{"formula": "SrFe(CO₃)₂", "sg": "P1̄", "xc": "r2SCAN+U shifted to the HSE06 gap", "direct absorption at 589 nm [per μm]": 0.00, "efficiency of an ideal solar cell 0.5 μm thick by direct absorption [%]": 0.0}